DFT results

| Formula | Space group | System | Functional | Surface ionisation energy [eV] |
|---|---|---|---|---|
| C16H20Cl2FeMnN6O2 | P-1 | (10-1) surface, ending in 3 H over H, from the bulk band edges | r2SCAN+rVV10 | 4.34 |
| AuSbTe | C2/c | (001) surface, ending in Sb over Au, from the bulk band edges | DFT-HSE06 | 5.06 |
| BiGeTe3 | P-31m | isolated sheet, 2-layer stack | HSE06+D3(BJ) | 5.40 |
| Hf2NiRuSb2 | I-42d | (001) surface, ending in Ni (out of NiRu) over Hf2Sb2, from the bulk band edges | DFT-HSE06 | 4.21 |